{"compound": "Sc5RhAg4", "space_group": "P4/mmm", "method": "DFT-r2SCAN", "imaginary part of the interband dielectric function at 3 eV": 7.9, "imaginary part of the interband dielectric function at 5 eV": 6.5}
{"compound": "BaAgIn2Ge", "space_group": "Imm2", "method": "DFT-r2SCAN", "imaginary part of the interband dielectric function at 0.5 eV": 35, "imaginary part of the interband dielectric function at 0.75 eV": 24, "imaginary part of the interband dielectric function at 1 eV": 30, "imaginary part of the interband dielectric function at 1.25 eV": 20, "imaginary part of the interband dielectric function at 1.5 eV": 19, "imaginary part of the interband dielectric function at 2 eV": 23}
{"compound": "Bi3PtPd12", "space_group": "P4/mmm", "method": "DFT-r2SCAN", "imaginary part of the interband dielectric function at 0.5 eV": 87, "imaginary part of the interband dielectric function at 0.75 eV": 96, "imaginary part of the interband dielectric function at 1 eV": 70, "imaginary part of the interband dielectric function at 1.25 eV": 43, "imaginary part of the interband dielectric function at 1.5 eV": 34, "imaginary part of the interband dielectric function at 2 eV": 32}
{"compound": "Bi4Y3La", "space_group": "Cmmm", "method": "r2SCAN+rVV10", "imaginary part of the interband dielectric function at 0.5 eV": 2.8, "imaginary part of the interband dielectric function at 0.75 eV": 1.8, "imaginary part of the interband dielectric function at 1 eV": 12, "imaginary part of the interband dielectric function at 1.25 eV": 16, "imaginary part of the interband dielectric function at 1.5 eV": 14, "imaginary part of the interband dielectric function at 2 eV": 13}
{"compound": "AuPd4As", "space_group": "C2/m", "method": "DFT-r2SCAN", "imaginary part of the interband dielectric function at 0.5 eV": 75, "imaginary part of the interband dielectric function at 0.75 eV": 62, "imaginary part of the interband dielectric function at 1 eV": 47, "imaginary part of the interband dielectric function at 1.25 eV": 37, "imaginary part of the interband dielectric function at 1.5 eV": 30, "imaginary part of the interband dielectric function at 2 eV": 20}
{"compound": "SnInIr", "space_group": "F-43m", "method": "DFT-r2SCAN", "imaginary part of the interband dielectric function at 3 eV": 11, "imaginary part of the interband dielectric function at 5 eV": 5.2}
{"compound": "Al4Th8H11", "space_group": "P-42m", "method": "DFT-r2SCAN", "imaginary part of the interband dielectric function at 0.5 eV": 75, "imaginary part of the interband dielectric function at 0.75 eV": 46, "imaginary part of the interband dielectric function at 1 eV": 41, "imaginary part of the interband dielectric function at 1.25 eV": 36, "imaginary part of the interband dielectric function at 1.5 eV": 30, "imaginary part of the interband dielectric function at 2 eV": 21}
{"compound": "GaCoMn2C", "space_group": "P4/mmm", "method": "DFT-r2SCAN", "imaginary part of the interband dielectric function at 3 eV": 13, "imaginary part of the interband dielectric function at 5 eV": 11}
{"compound": "Zn15Ag2Y2", "space_group": "R-3m", "method": "DFT-r2SCAN", "imaginary part of the interband dielectric function at 0.5 eV": 128, "imaginary part of the interband dielectric function at 0.75 eV": 61, "imaginary part of the interband dielectric function at 1 eV": 42, "imaginary part of the interband dielectric function at 1.25 eV": 31, "imaginary part of the interband dielectric function at 1.5 eV": 24, "imaginary part of the interband dielectric function at 2 eV": 19}
{"compound": "InAg3Ba2Ge4", "space_group": "P-4m2", "method": "DFT-r2SCAN", "imaginary part of the interband dielectric function at 3 eV": 13, "imaginary part of the interband dielectric function at 5 eV": 6.0}
{"compound": "SnPt6Rh2", "space_group": "P42/mnm", "method": "DFT-r2SCAN", "imaginary part of the interband dielectric function at 0.5 eV": 142, "imaginary part of the interband dielectric function at 0.75 eV": 73, "imaginary part of the interband dielectric function at 1 eV": 47, "imaginary part of the interband dielectric function at 1.25 eV": 33, "imaginary part of the interband dielectric function at 1.5 eV": 25, "imaginary part of the interband dielectric function at 2 eV": 22}
{"compound": "niobium metal", "space_group": "Fddd", "method": "DFT-r2SCAN", "imaginary part of the interband dielectric function at 0.5 eV": 41, "imaginary part of the interband dielectric function at 0.75 eV": 34, "imaginary part of the interband dielectric function at 1 eV": 32, "imaginary part of the interband dielectric function at 1.25 eV": 30, "imaginary part of the interband dielectric function at 1.5 eV": 28, "imaginary part of the interband dielectric function at 2 eV": 30}
{"compound": "AgPt9Ta2", "space_group": "P4/mmm", "method": "DFT-r2SCAN", "imaginary part of the interband dielectric function at 0.5 eV": 24, "imaginary part of the interband dielectric function at 0.75 eV": 23, "imaginary part of the interband dielectric function at 1 eV": 33, "imaginary part of the interband dielectric function at 1.25 eV": 47, "imaginary part of the interband dielectric function at 1.5 eV": 43, "imaginary part of the interband dielectric function at 2 eV": 35}
{"compound": "Al3PtMg2", "space_group": "P63/mmc", "method": "DFT-r2SCAN", "imaginary part of the interband dielectric function at 0.5 eV": 53, "imaginary part of the interband dielectric function at 0.75 eV": 39, "imaginary part of the interband dielectric function at 1 eV": 32, "imaginary part of the interband dielectric function at 1.25 eV": 31, "imaginary part of the interband dielectric function at 1.5 eV": 30, "imaginary part of the interband dielectric function at 2 eV": 31}
{"compound": "NiCuTe4", "space_group": "C2/m", "method": "DFT-r2SCAN", "imaginary part of the interband dielectric function at 0.5 eV": 91, "imaginary part of the interband dielectric function at 0.75 eV": 76, "imaginary part of the interband dielectric function at 1 eV": 55, "imaginary part of the interband dielectric function at 1.25 eV": 41, "imaginary part of the interband dielectric function at 1.5 eV": 28, "imaginary part of the interband dielectric function at 2 eV": 17}
{"compound": "HgGd", "space_group": "Pm-3m", "method": "DFT-r2SCAN", "imaginary part of the interband dielectric function at 0.5 eV": 21, "imaginary part of the interband dielectric function at 0.75 eV": 34, "imaginary part of the interband dielectric function at 1 eV": 45, "imaginary part of the interband dielectric function at 1.25 eV": 25, "imaginary part of the interband dielectric function at 1.5 eV": 20, "imaginary part of the interband dielectric function at 2 eV": 14}